Compound & Symmetry & System & Functional & Remark & Result \\
\hline
monoclinic Cs$_2$Al$_2$O$_3$(O$_2$) & Cm & - & r2SCAN+rVV10 & - & density 4.36 g/cm³; cohesive energy 5.04 eV/atom \\
film of trigonal BaSb$_2$O$_6$ (10$\bar{1}$1) on cubic Cu$_3$VS$_4$ (110) & - & - & r2SCAN+rVV10 & - & work of separation 0.746 J/m²; shortest distance across 1.89 Å; interface dipole -0.749 eV \\
rhombohedral BaBiO$_3$ & R3 & - & HSE06 & - & calculated least direct gap 2.85 eV; calculated band gap with spin-orbit coupling 2.74 eV; calculated least direct gap with spin-orbit coupling 2.81 eV \\
monoclinic CaTa$_6$C$_3$S$_6$ & C2/m & - & r2SCAN & - & shear modulus 59.9 GPa; Young's modulus 149 GPa; Poisson ratio 0.24; density 8.20 g/cm³; hydrostatic bulk modulus 91.2 GPa; universal anisotropy index 1.2 \\
hexagonal Sc$_3$Ni$_{11}$Ge$_4$ & P6$_3$/mmc & - & r2SCAN & - & resistivity times mean free path along worst axis 24.5 ×10⁻¹⁶ Ω m² \\
orthorhombic PrV$_2$O$_6$(IO$_3$) & Pbcm & - & r2SCAN & - & electrons per atom (filled shells, Pr 5d) 1.1; band centre from the valence band top (filled shells, Pr 5d) -2.91 eV; electrons per atom (filled shells, V 3d) 2.9; band centre from the valence band top (filled shells, V 3d) -3.15 eV; electrons per atom (filled shells, I 5p) 2.2; band centre from the valence band top (filled shells, I 5p) -4.90 eV \\
hexagonal Zr$_5$GaBi$_3$ & P6$_3$/mcm & - & r2SCAN & - & plasma frequency 2.16 eV; rms Fermi velocity 3.25 ×10⁵ m/s; resistivity times mean free path 38.3 ×10⁻¹⁶ Ω m²; lowest plasma frequency 2.03 eV; highest plasma frequency 2.40 eV; resistivity times mean free path along best axis 33.7 ×10⁻¹⁶ Ω m² \\
cubic BaF$_2$ (110) covered by tetragonal CuAlS$_2$ (110) & - & - & r2SCAN+rVV10 with HSE06 band edges & - & valence offset (film less substrate) 4.67 eV; conduction offset (film less substrate) -1.03 eV \\
hexagonal Nb$_4$C$_2$BiS & P$\bar{6}$m2 & - & r2SCAN & - & electrons per atom (filled shells, Nb 4d) 4.1; band centre from the Fermi level (filled shells, Nb 4d) -3.68 eV; electrons per atom (filled shells, C 2p) 3.2; band centre from the Fermi level (filled shells, C 2p) -4.79 eV; electrons per atom (filled shells, Bi 6s) 1.7; band centre from the Fermi level (filled shells, Bi 6s) -11.83 eV \\
monoclinic TiTaO$_4$ & Pc & - & r2SCAN+U & - & energy above hull 0.0 meV/atom; density 7.18 g/cm³; formation energy with spin-orbit coupling -3.233 eV/atom \\
tetragonal ZnPd$_5$As & P4/mmm & - & SCAN & doubtful: it includes the strain energy of another functional's geometry & energy of formation -0.46 eV/atom \\
monoclinic Y$_2$GeTe$_4$ & C2/m & - & r2SCAN+rVV10 & - & density 5.54 g/cm³; energy above competing phases 72 meV/atom; cohesive energy 4.40 eV/atom \\
rhombohedral Cs$_4$UNp$_3$Se$_8$ & R$\bar{3}$m & - & r2SCAN+rVV10 & - & plasma frequency 0.27 eV; rms Fermi velocity 1.78 ×10⁵ m/s; lowest plasma frequency 0.17 eV; highest plasma frequency 0.31 eV; resistivity times mean free path along best axis 964 ×10⁻¹⁶ Ω m²; spin polarisation of current 100 % \\
monoclinic NiPtAg$_2$O$_4$ & P2/m & uniaxial strain ∥ [010]: +3% & HSE06 & - & lowest optical phonon at the zone centre (negative if imaginary) 28.46 cm⁻¹ \\
monoclinic CsNaGe$_2$F$_6$ & Pm & - & HSE06 & - & density 2.786 g/cm³; mean distance to the nearest neighbour 1.993 Å; lattice constant a 5.264 Å; lattice constant b 6.521 Å; lattice constant c 7.403 Å; β of the conventional cell 103.2 ° \\
monazite-structured LaPO$_4$ (010)/Cr (110) interface & - & - & r2SCAN+rVV10 & this method failed a lab check: a work of adhesion's change between two substrates & work of separation 0.910 J/m²; work of adhesion (at most twice the metal's surface energy) 0.911 J/m²; contact angle 135 degrees \\